K4AgMg3F12 [Im-3m] by r2SCAN → magnetic moment on the silver atom 0.61 μB
NiIrF6 [R-3] by r2SCAN+U shifted to the HSE06 gap → computed absorption threshold measured from the band-gap energy 0.03 eV, direct absorption onset at α = 10 μm⁻¹ 4.00 eV, direct optical absorption coefficient α at λ = 589 nm 0.00 per μm, ideal solar cell efficiency for a 0.5 μm thick absorber with direct absorption only 7.9 %
Y4Ni2C5 [Pmm2] by r2SCAN → resistivity–mean free path product along the worst axis 234 ×10⁻¹⁶ Ω m²
β-(InxGa1−x)2O3 (x = 0.125)/β-(InxGa1−x)2O3 (x = 0.25), pseudomorphic on β-In0.5Ga1.5O3(−201) by a dielectric-dependent hybrid+SOC → conduction band offset (β-In0.5Ga1.5O3 relative to β-In0.25Ga1.75O3) 0.019 eV, computed band gap of β-In0.25Ga1.75O3 4.521 eV, computed band gap of β-In0.5Ga1.5O3 4.421 eV
RbYP2O7 [P2_1/c] by HSE06 → computed electronic band gap 6.87 eV
Ta2NbGe6 [C222] by HSE06 → computed electronic band gap 0.00 eV
Na2MgSe2 [Ibam] by r2SCAN+rVV10 → m*h,∥c 0.77 mₑ, mh* (∥ b) 2.0 mₑ, a-axis hole mass mh,a 5.5 mₑ
BaLa5S6 [C2/m] by r2SCAN+rVV10 (remark: metallic, and in good metals electrons carry most of the heat) → Pugh's ratio B/G 1.93, longitudinal sound velocity 4.99 km s⁻¹, transverse elastic wave velocity vt 2.76 km s⁻¹, average acoustic velocity 3.08 km s⁻¹, Debye temperature 309 K, lower limit of lattice thermal conductivity 0.66 W/mK
La2Pt4Al3Si [C222] by PBEsol → DOS within ~0.4 eV of EF 0.580 states/eV per atom
BaZrO3 [R-3] by r2SCAN → shortest Zr–O distance 2.07 Å, shortest Ba–O distance 2.60 Å
C10H14N4S2 [P2_1/c] by r2SCAN+rVV10 → conduction-band effective mass 3.10 mₑ
Mg2CdSeS2 [Cmc2_1], substitutional aluminum on the magnesium site (AlMg) by DD-RSH-CAM (remark: further charges may be stable) → ε(−/+) − Ev 4.17 eV, Ec − ε(−/+) 0.11 eV
CoCuSb [F-43m] by r2SCAN → volume 16.7 Å³/atom
Sr5In2As [I4/mcm] by r2SCAN → crystal binding energy relative to isolated atoms 2.72 eV per atom, mass density 4.27 g/cc
La2Rh2Au3 [C2/m] by r2SCAN (remark: metallic, and in good metals electrons carry most of the heat) → Pugh's ratio B/G 3.70, longitudinal sound velocity 3.42 km s⁻¹, transverse elastic wave velocity vt 1.53 km s⁻¹, average acoustic velocity 1.72 km s⁻¹, Debye temperature 185 K, lower limit of lattice thermal conductivity 0.47 W/mK
Sc2Ti2N3 [C2/m] by r2SCAN → wavelength of the reflectance dip 700 nm, reflectance at the local minimum of the reflection spectrum 41 %
Hf3VN4 [Pmmm] by PBEsol → bulk modulus B 267 GPa
Sc3Co2Ni [P4/mmm] by PBEsol → volume 14.8 Å³/atom
Al2NbVTe6 [C2/m] by r2SCAN+rVV10 → formation enthalpy -0.46 eV per atom
ordered In0.4Al0.6P [I-4m2] by LDA → conduction-band effective mass 0.36 mₑ
TlPtBiO6 [P312], +0.8% biaxial strain in the (10-10) plane by PBEsol → DOS within ~0.2 eV of EF 0.197 states/eV per atom, total energy per atom referenced to zero strain 0.757 meV/atom, mean in-plane normal stress in the tension-positive convention 1.385 GPa
SnTe3O8 [Ia-3], substitutional aluminum on the tin site (AlSn) by r2SCAN with HSE06 band edges (remark: further charges may be stable) → ε(−/0) − Ev 0.98 eV, Ec − ε(−/0) 3.67 eV
Mn4Ru8SbAs3 [Pm-3m], -2.25% uniaxial strain along [001], other dimensions held by r2SCAN → net magnetization 1.01 μB/atom
SrPdNpS3 [P21/m], 237Np Mössbauer spectrum by r2SCAN → Np IS vs. NpAl2 10 mm/s